Cd(OH)F in Pnma by HSE06+D3 => conventional cell volume (16 atoms) 189.8 Å³